compound	space group	method	result
ScMgAg4	C2/m	r2SCAN	formation energy relative to the convex hull 33 meV per atom; cohesive energy of the solid 3.06 eV/atom; N(EF) 0.45 per eV per atom; band value of the electronic specific heat coefficient 6.42 mJ/(mol K²); density ρ 7.61 g/cm^3
Ba5Sb2P	C2/c	r2SCAN+rVV10	formation energy relative to the convex hull 59 meV per atom; cohesive energy of the solid 3.73 eV/atom; N(EF) 0.04 per eV per atom; band value of the electronic specific heat coefficient 0.72 mJ/(mol K²); density ρ 4.70 g/cm^3; E_form (SOC) -1.200 eV/atom
CsK2PuCl5	Immm	r2SCAN+rVV10	formation energy relative to the convex hull 76 meV per atom; cohesive energy of the solid 3.67 eV/atom; N(EF) 0.11 per eV per atom; band value of the electronic specific heat coefficient 2.25 mJ/(mol K²); density ρ 3.39 g/cm^3; E_form (SOC) -2.201 eV/atom
TaW7	P4/mmm	r2SCAN	formation energy relative to the convex hull 2 meV per atom; cohesive energy of the solid 8.02 eV/atom; N(EF) 0.31 per eV per atom; band value of the electronic specific heat coefficient 5.92 mJ/(mol K²); density ρ 18.9 g/cm^3; E_form (SOC) -0.055 eV/atom
Cs3Pu2O7	I4/mmm	r2SCAN	formation energy relative to the convex hull 90 meV per atom; cohesive energy of the solid 4.87 eV/atom; N(EF) 0.27 per eV per atom; band value of the electronic specific heat coefficient 7.6 mJ/(mol K²); density ρ 7.36 g/cm^3; E_form (SOC) -2.569 eV/atom
Pd2InGa2	P-3m1	r2SCAN	formation energy relative to the convex hull 54 meV per atom; cohesive energy of the solid 3.75 eV/atom; N(EF) 0.28 per eV per atom; band value of the electronic specific heat coefficient 3.25 mJ/(mol K²); density ρ 8.73 g/cm^3
Ca2Al3Si4	Cmc21	r2SCAN	formation energy relative to the convex hull 194 meV per atom; cohesive energy of the solid 3.91 eV/atom; N(EF) 0.34 per eV per atom; band value of the electronic specific heat coefficient 7.20 mJ/(mol K²); density ρ 2.70 g/cm^3
Hf4AgIn	Cmmm	r2SCAN	formation energy relative to the convex hull 26 meV per atom; cohesive energy of the solid 5.26 eV/atom; N(EF) 0.68 per eV per atom; band value of the electronic specific heat coefficient 9.60 mJ/(mol K²); density ρ 12.25 g/cm^3; E_form (SOC) -0.135 eV/atom
La3Ag2In	P-3m1	r2SCAN	formation energy relative to the convex hull 16 meV per atom; cohesive energy of the solid 3.71 eV/atom; N(EF) 0.81 per eV per atom; band value of the electronic specific heat coefficient 11.40 mJ/(mol K²); density ρ 7.13 g/cm^3
Sc4Ag2ZnAl	R-3m	r2SCAN	formation energy relative to the convex hull 10 meV per atom; cohesive energy of the solid 3.71 eV/atom; N(EF) 0.69 per eV per atom; band value of the electronic specific heat coefficient 13.04 mJ/(mol K²); density ρ 5.17 g/cm^3
Zr5V5Si6	Amm2	r2SCAN	formation energy relative to the convex hull 90 meV per atom; cohesive energy of the solid 5.73 eV/atom; N(EF) 0.56 per eV per atom; band value of the electronic specific heat coefficient 21.3 mJ/(mol K²); density ρ 5.73 g/cm^3
Sr3Au2Ge4	C2/m	r2SCAN	formation energy relative to the convex hull 5 meV per atom; cohesive energy of the solid 3.81 eV/atom; N(EF) 0.37 per eV per atom; band value of the electronic specific heat coefficient 7.92 mJ/(mol K²); density ρ 6.89 g/cm^3; E_form (SOC) -0.738 eV/atom
Zr2Cr4Ni3C3	C2/c	r2SCAN	formation energy relative to the convex hull 65 meV per atom; cohesive energy of the solid 5.45 eV/atom; N(EF) 0.59 per eV per atom; band value of the electronic specific heat coefficient 16.6 mJ/(mol K²); density ρ 7.14 g/cm^3
YbCoC2	Amm2	r2SCAN	formation energy relative to the convex hull 0.0 meV per atom; cohesive energy of the solid 5.77 eV/atom; N(EF) 0.44 per eV per atom; band value of the electronic specific heat coefficient 4.16 mJ/(mol K²); density ρ 9.09 g/cm^3; E_form (SOC) -0.295 eV/atom
TbRu2P2	I4/mmm	r2SCAN	formation energy relative to the convex hull 0.0 meV per atom; N(EF) 0.37 per eV per atom; band value of the electronic specific heat coefficient 4.40 mJ/(mol K²); density ρ 9.02 g/cm^3
Ca4Pt	Pm-3m	r2SCAN	formation energy relative to the convex hull 45 meV per atom; cohesive energy of the solid 3.28 eV/atom; N(EF) 0.61 per eV per atom; band value of the electronic specific heat coefficient 7.15 mJ/(mol K²); density ρ 3.26 g/cm^3; E_form (SOC) -0.447 eV/atom